We ran derived from displacements and Berry phases for the dielectric response (r²SCAN+U) on LiCu2GaTi2O8 [Imm2] and found that its lowest polar phonon frequency is 97 cm^-1.